First-principles data

At the r2SCAN+D3(BJ) level, a free-standing 2D crystal of MgSnSi₂O₆ (two monolayers in the same orientation, tin above silicon) shows an interlayer binding energy of the bilayer of 0.203 J/m^2.